* LuIr2 in Fd-3m: B3LYP volume of the unit cell 431.3 Å³, number of atoms in the cell 24
* CdCl2-type cobalt chloride in R-3m: PBEsol volume of the unit cell (hexagonal axes) 183.7 Å³, number of formula units Z 3